Computed values

Task: estimate the MACE-MPA-0 (machine-learned potential) result for Ag₃K₂RbC₆ (space group No. 12).
Answer: conventional cell volume 616.5 Å³, number of formula units Z 2 and volume per atom 25.69 Å³

Task: estimate the r2SCAN+rVV10 result for LiOsWO<sub>6</sub> (space group R3).
Answer: unit cell volume (hexagonal axes) 294.6 Å³ and number of atoms in the cell 27

Q: What does PET-OMAD-S+D3(BJ) (machine-learned potential) give for Zn<sub>2</sub>SeTe (space group R3m)?
A: The volume of the conventional unit cell (hexagonal axes) is 291.6 Å³ and the number of atoms in the cell is 12.

Q: What does LDA give for Na2LiGaF6 (space group Fm-3m)?
A: The unit-cell volume is 426.8 Å³ and the number of atoms in the cell is 40.

Task: estimate the LDA result for HfTe (space group P-6m2).
Answer: unit-cell volume (2 atoms) 44.12 Å³

Task: estimate the r²SCAN result for Li<sub>7</sub>NbO<sub>6</sub> (space group R3).
Answer: unit cell volume (hexagonal axes, 42 atoms) 383.9 Å³

Q: What does HISS give for Ba<sub>6</sub>Cu<sub>2</sub>AuBi<sub>3</sub> (space group Immm)?
A: The unit cell volume (Z = 2) is 876.4 Å³ and the volume per atom is 36.52 Å³.

Task: estimate the r²SCAN result for HfCrSn<sub>2</sub> (space group Immm).
Answer: cell volume (Z = 12) 982.1 Å³

Task: estimate the PBEsol result for Cs<sub>2</sub>Rb<sub>2</sub>HgSb<sub>2</sub> (space group R-3m).
Answer: unit cell volume (hexagonal axes) 1064 Å³ and number of atoms in the cell 21

Task: estimate the PET-OMat-S (machine-learned potential) result for B20 nickel monosilicide (space group P2<sub>1</sub>3).
Answer: cell volume (Z = 4) 91.42 Å³ and volume per atom 11.43 Å³

Task: estimate the SevenNet-0 (machine-learned potential) result for NbTa<sub>4</sub> (space group I4/mmm).
Answer: volume of the unit cell (10 atoms) 182.8 Å³

Q: What does LDA give for hexagonal zinc sulfide?
A: The unit cell volume (Z = 2) is 74.85 Å³.

Q: What does r²SCAN give for Sc6Fe2Ga (space group Immm)?
A: The volume of the unit cell is 723.6 Å³, the number of atoms in the cell is 36 and the volume per atom is 20.10 Å³.

Q: What does r2SCAN-L give for LaHfNbO<sub>6</sub> (space group P-31c)?
A: The unit cell volume (Z = 2) is 256.5 Å³.

Task: estimate the r2SCAN+U result for Cu<sub>3</sub>Si<sub>2</sub>O<sub>7</sub> (space group P-3m1).
Answer: unit-cell volume 167.2 Å³ and number of atoms in the cell 12

Q: What does r²SCAN give for Cu2BiScSe4 (space group I-42m)?
A: The cell volume V (16 atoms) is 415.6 Å³.

Task: estimate the r²SCAN result for Pu<sub>2</sub>CS (space group R-3m).
Answer: cell volume (hexagonal axes, Z = 3) 231.2 Å³

Q: What does r²SCAN give for L10 PtZn (space group P4/mmm)?
A: The unit-cell volume is 28.30 Å³ and the number of formula units Z is 1.

Q: What does r²SCAN give for LuIr<sub>2</sub>Si<sub>2</sub> (space group P4/nmm)?
A: The cell volume V (Z = 2) is 162.2 Å³.

Task: estimate the r²SCAN result for AgCu (space group P6<sub>3</sub>/mmc).
Answer: unit-cell volume (Z = 2) 65.92 Å³

Q: What does WC give for MoTlCl6 (space group Fm-3m)?
A: The conventional cell volume is 1304 Å³ and the number of atoms in the cell is 32.

Task: estimate the r2SCAN+rVV10 result for Na<sub>6</sub>Zn<sub>4</sub>O<sub>6</sub>(O<sub>2</sub>) (space group P-1).
Answer: volume of the unit cell 232.9 Å³ and number of formula units Z 1

Q: What does BEEF-vdW give for HfV2C3 (space group P-3m1)?
A: The conventional cell volume is 60.96 Å³ and the number of atoms in the cell is 6.

Task: estimate the LDA result for BaNi<sub>2</sub>Cd (space group R-3m).
Answer: volume of the conventional unit cell (hexagonal axes) 256.2 Å³, number of atoms in the cell 12 and volume per atom 21.35 Å³

Task: estimate the HSE06 result for TaRu<sub>4</sub>Au (space group F-43m).
Answer: unit cell volume 361.7 Å³ and number of formula units Z 4

Q: What does r2SCAN+U give for VOF (space group P1)?
A: The cell volume is 97.47 Å³ and the number of atoms in the cell is 9.

Q: What does r²SCAN give for CaMg<sub>6</sub>Pt<sub>3</sub> (space group P-6m2)?
A: The volume of the unit cell (Z = 1) is 205.7 Å³.

Q: What does PET-MAD-S 1.6 (machine-learned potential) give for RbNaZrF<sub>6</sub> (space group P312)?
A: The volume of the conventional unit cell (9 atoms) is 171.6 Å³ and the volume per atom is 19.07 Å³.

Task: estimate the PET-OMat-S (machine-learned potential) result for PuRuB<sub>4</sub> (space group Cmmm) (remark: not the ground state).
Answer: unit cell volume 244.7 Å³ and number of atoms in the cell 24

Q: What does r2SCAN+rVV10 give for NdPt3Be2 (space group P6/mmm)?
A: The unit cell volume (Z = 1) is 91.14 Å³.

Task: estimate the r²SCAN result for ZrNbRu<sub>2</sub> (space group Fm-3m).
Answer: unit-cell volume (Z = 4) 263.8 Å³

Q: What does SevenNet-0 (machine-learned potential) give for MoIr5 (space group Amm2)?
A: The conventional cell volume (Z = 2) is 176.4 Å³.